First-principles data

[r²SCAN] Sn2GaIn6 in C2/m: In-5s N(EF) per eV per In atom = 0.11, In-5p N(EF) per eV per In atom = 0.25, Ga-4s N(EF) per eV per Ga atom = 0.12, Ga-4p N(EF) per eV per Ga atom = 0.25, Sn-5s N(EF) per eV per Sn atom = 0.070, Sn-5p N(EF) per eV per Sn atom = 0.36
[r²SCAN+rVV10] AgMg2GaS4 in Pmn21: calculated density = 3.35 g/cm3, energy relative to competing phases = 27 meV atom⁻¹, cohesive energy = 3.90 eV atom⁻¹
[r²SCAN] ZrSc3C2Se2 in P3m1: average Sc Bader charge = 1.72 e, average Zr Bader charge = 1.88 e, average C Bader charge = -2.20 e, average Se Bader charge = -1.32 e
[r²SCAN] Zn2CdMgS4 in I-42m: conduction-band density-of-states effective mass = 0.22 m₀, effective density of states for electrons at room temperature = 2.5e+18 cm^-3, gap to the next-higher conduction band = 1.24 eV, hole effective mass mh* = 1.0 m₀, m*_DOS,h = 2.4 m₀, 300 K effective density of valence-band states NV = 9.1e+19 cm^-3